Computed values

When Ba2HfTe4 (barium hafnium telluride) [P21/m] is calculated with r²SCAN+rVV10 shifted to the HSE06 gap, the calculated blueshift of the absorption onset from the bandgap is 0.39 eV, the photon energy hν at the 10 per micron onset of direct absorption is 2.81 eV, the optical absorption coefficient for vertical transitions at a wavelength of 589 nm is 0.011 per μm and the theoretical maximum power conversion efficiency of a 0.5 μm thick solar cell from direct absorption is 13.9 %. When Tl2HgSiSe4 [I-42m] is calculated with hybrid DFT (HSE06), the calculated Eg^dir is 1.32 eV. We ran DFT (r2SCAN) on Na2ThOs4Si2P2 [Immm] and found that its V/N is 16.3 Å³ per atom. We ran DFT (r2SCAN) on ordered Zr0.25Ti0.75Fe [P4/mmm] and found that its product of resistivity and electron mean free path along the least favourable axis is 9.57 ×10⁻¹⁶ Ω m² and its transport spin polarization is 27 %. We ran r²SCAN shifted to the HSE06 gap on Rb2K2V2O7 (rubidium potassium vanadium oxide) [C2/m] and found that its n(589 nm) at 37° from c is 1.72, its nb(589 nm) is 1.82 and its principal refractive index at 589 nm (25° from a) is 1.83. When Rb2KMn2F7 (rubidium potassium manganese fluoride) [I4/mmm] is calculated with r²SCAN+U, the distance to the convex hull is 6 meV/atom and the calculated density is 3.81 g/cm^3. When intermetallic Pt4NiAl2Co3 [Amm2] is calculated with EAM (force field), the elastic Debye temperature θD is 295.7 K. We ran DFT (r2SCAN) on intermetallic BaMg3Al2 [C2/m] and found that its V/N is 27.1 Å³ per atom. When SnF4 (001) [I4/mmm]/Al2O3 (100) [C2/m] is calculated with r²SCAN+rVV10 with HSE06 band edges, the valence band offset ΔEv (positive if lower in the substrate) is -4.67 eV and the conduction band offset ΔEc (positive if lower in the substrate) is -5.77 eV. When Cr2TiO8 (chromium titanium oxide) [C2/c] is calculated with r²SCAN+rVV10 shifted to the HSE06 gap, the photon energy hν at the 1 per micron onset of direct absorption is 3.75 eV, the calculated blueshift of the absorption onset from the bandgap is 0.05 eV, the photon energy hν at the 10 per micron onset of direct absorption is 3.82 eV, the optical absorption coefficient for vertical transitions at a wavelength of 589 nm is 0.00 per μm and the theoretical maximum power conversion efficiency of a 0.5 μm thick solar cell from direct absorption is 0.4 %. When BaAg2SiTe3Se [Cm] is calculated with r²SCAN+rVV10, the distance to the convex hull is 38 meV/atom, the E_coh is 3.63 eV/atom, the calculated density is 5.82 g/cm^3 and the DFT+SOC formation energy is -0.671 eV/atom. We ran DFT-PBEsol on Cs2RbRhF6 (cesium rubidium rhodium fluoride) [R-3] (applied [11-20]–[0001] shear of +0.75%) and found that its static dielectric constant is 8.7.